Ga5N4Sb (R3m) was studied in r2SCAN+rVV10, where its volume equals 14 Å³ per atom.
Within PBEsol, barium trisulfide (Aea2) is found to have a lowest optical phonon at the zone centre (negative if imaginary) of 46.58 cm⁻¹.
Within HSE06, MgHgZnSe3 (P3m1) ((11-20) biaxial strain, ε = -1%) is found to have a volume of 26 Å³ per atom.
Hf2RhPt (Cmcm) was studied in r2SCAN, where its nearest neighbours (Hf–Pt) equals 2.72 Å and its nearest neighbours (Hf–Rh) equals 2.75 Å.
Within r2SCAN, the (110) facet of Rh2MnGa (Fm-3m) (outermost layer Rh2MnGa, subsurface Rh2MnGa) is found to have an outer atoms move out from slab middle (Rh) of -0.11 Å, an outer atoms move out from slab middle (Ga) of 0.02 Å and an outer atoms move out from slab middle (Mn) of 0.10 Å.
Within r2SCAN, SmScGe (I4/mmm) is found to have a reflectance (450 nm) of 45 %, a reflectance (550 nm) of 48 %, a reflectance (633 nm) of 51 % and a reflectance (650 nm) of 50 %.
Cu3O2(SeO4) (Cmcm) was studied in r2SCAN+U, where its energy above hull equals 62 meV/atom and its density equals 4.75 g/cm³.
BaZn12 (I4/mmm) was studied in r2SCAN, where its shear modulus equals 37.7 GPa, its Young's modulus equals 95.3 GPa, its Poisson ratio equals 0.26, its density equals 7.09 g/cm³, its hydrostatic bulk modulus equals 67.0 GPa and its universal anisotropy index equals 0.45.
Within rVV10, Ge3S5Se (Cm) is found to have a bulk modulus of 40 GPa.
Within r2SCAN+rVV10 with HSE06 band edges, the hexagonal AuSn(10-10)/X1-La2SiO5(010) interface (remark: this method failed a lab check: a barrier's change between two metals on one substrate) is found to have an electron barrier of 2.48 eV and a hole barrier of 3.77 eV.
Within r2SCAN, Ba3Y2OsO9 (P-3m1) is found to have a theoretical band gap with spin-orbit coupling of 0.00 eV.
KFe3(HPO4)2(H2PO4)F2 (C2/c) was studied in r2SCAN+U, where its energy above hull equals 0.0 meV/atom and its density equals 3.16 g/cm³.
Within r2SCAN+U shifted to the HSE06 gap, CaCoO3 (P-1) is found to have an onset of direct absorption at 1 per μm of 2.95 eV, a theoretical onset above band gap of 0.14 eV, an onset of direct absorption at 10 per μm of 3.17 eV, a direct absorption at 589 nm of 0.00 per μm and an efficiency of an ideal solar cell 0.5 μm thick by direct absorption of 5.2 %.
bismuth-IV (Cmce) was studied in r2SCAN+rVV10, where its density equals 10.9 g/cm³. Measurements on Bi (A7, R-3m) find a density of 9.8 g/cm³ (293 K).
Within r2SCAN, WNiN glass (atomic ratio W:Ni:N = 49:30:21) (remark: a learned potential made the glass; this method failed its lab check) is found to have a total thermal conductivity (100 K) of 1.75 W/(m K), a total thermal conductivity (150 K) of 2.46 W/(m K), a total thermal conductivity (200 K) of 3.14 W/(m K), a total thermal conductivity (250 K) of 3.82 W/(m K), a total thermal conductivity (400 K) of 5.87 W/(m K) and a total thermal conductivity (500 K) of 7.27 W/(m K).
Mg2Pd8Se (Immm) was studied in r2SCAN, where its volume equals 16 Å³ per atom.
Within PET-OMAD-S+D3(BJ) (machine-learned potential), ZrSe5 (Cmcm) is found to have a volume of 24 Å³ per atom.
BaSr2Ir (Cmcm) was studied in r2SCAN+rVV10, where its mean interband ε2 from 800 to 2500 nm equals 19.
VPtS3Te (P3m1) was studied in PBEsol+SOC, where its density of states within about 0.2 eV of the Fermi level equals 0.440 states/eV per atom, its largest spin moment on one atom equals 1.155 μB and its largest orbital moment on one atom, in size equals 0.014 μB.
Within HSE06 with spin-orbit coupling, ordered Mg0.75Hg0.25Te (P-43m) is found to have an excess of the least direct gap over the band gap by HSE06 with spin-orbit coupling of 0.00 eV and a narrowing of HSE06's band gap by spin-orbit coupling of 0.28 eV.
Within HSE06 with spin–orbit coupling, the interface of GaSb0.9375As0.0625 with AlSb, pseudomorphic on AlSb(110) is found to have an electron barrier from the first layer into the second of 0.745 eV, a hole barrier from the first layer into the second of 0.485 eV, a theoretical first layer's gap of 0.313 eV and a theoretical second layer's gap of 1.543 eV.
Within r2SCAN+rVV10 with HSE06 band edges, R-3m RbSmS2(10-14) on Pca21 ZrO2(110) (remark: 4f levels left out) is found to have a valence offset (film less substrate) of 2.05 eV and a conduction offset (film less substrate) of -0.36 eV.
Cl(O) in quadruple perovskite LaCr4Cu3O12 (1 in every 24 substituted) was studied in PBEsol, where its substitution energy equals 2.8 eV.
Within HLE17, YSc2RhAl3Si2 (Amm2) is found to have a density of states within about 0.4 eV of the Fermi level of 0.378 states/eV per atom.
Tl9GdTe6 (I4/m) was studied in r2SCAN+rVV10, where its energy above hull equals 0.0 meV/atom, its cohesive energy equals 3.10 eV/atom, its density equals 8.83 g/cm³ and its formation energy with spin-orbit coupling equals -0.509 eV/atom.
Within r2SCAN with HSE06 band edges, Mg(Cu) in 3R-copper aluminum oxide is found to have an emission width at 300 K (hole capture at charge 0) of 0.37 eV.
BaRh2Sb2 (P4/nmm) was studied in r2SCAN, where its density equals 8.39 g/cm³.
LiMnNp2O8 (Cmmm) was studied in r2SCAN, where its distance to the next valence band of its spin equals 0.00 eV.
Within r2SCAN, Pt4Ni5 (C2/m) is found to have a lattice constant a of 8.353 Å, a lattice constant b of 3.690 Å, a lattice constant c of 7.972 Å, a density of 15.35 g/cm³, a mean distance to the nearest neighbour of 2.575 Å and a β of the conventional cell of 109.0 °.
Within r2SCAN+U+rVV10, Y2CuGe4O12 (P-1) (remark: the magnetic order is undecided) is found to have a magnetic moment of 0.1 μB per atom.
Within Stillinger-Weber (force field), HgZn3Se3Te (P3m1) is found to have a volume of 25 Å³ per atom.
Li4AgCl6 (Cc) was studied in r2SCAN, where its energy above hull equals 38 meV/atom, its cohesive energy equals 3.16 eV/atom and its density equals 2.46 g/cm³.